DFT results

wurtzite GaN; HSE06 with spin-orbit coupling; ΔE<sub>valley</sub> (VBM, HSE06): 0.000 meV; relative weight of the Rashba component in the HSE06 conduction-band-edge spin texture: 0.00 %; Rashba character of the spin texture around the valence band maximum in HSE06: 0.00 %